CaSn(SO4)2 (space group P-3m1) was studied in r2SCAN, where its Pugh's ductility index (B/G) equals 3.70, its speed of sound (longitudinal) equals 5.20 km s⁻¹, its sound velocity vT (shear mode) equals 2.32 km s⁻¹, its mean sound velocity vm equals 2.62 km s⁻¹, its θ_Debye equals 317 K and its lower limit of lattice thermal conductivity equals 0.91 W/mK. Within r2SCAN, Ca3Co(CN)3 (space group P6_3/m) is found to have a Pugh's ductility index (B/G) of 2.97, a speed of sound (longitudinal) of 6.26 km s⁻¹, a sound velocity vT (shear mode) of 3.02 km s⁻¹, a mean sound velocity vm of 3.39 km s⁻¹, a θ_Debye of 408 K and a lower limit of lattice thermal conductivity of 1.1 W/mK. Within r2SCAN, Mg2CoZn3 (space group R-3m) (remark: metallic, and in good metals electrons carry most of the heat) is found to have a Pugh's ductility index (B/G) of 1.38, a speed of sound (longitudinal) of 5.33 km s⁻¹, a sound velocity vT (shear mode) of 3.24 km s⁻¹, a mean sound velocity vm of 3.58 km s⁻¹, a θ_Debye of 431 K and a lower limit of lattice thermal conductivity of 1.1 W/mK.